Simulation summary

compound; symmetry; theory; C11 [GPa]; C12 [GPa]; C13 [GPa]; C33 [GPa]; C44 [GPa]; C66 [GPa]
BaAg₂Al₆; P4/mmm; r²SCAN; 122; 14.7; 49.0; 103; 54.3; 2.5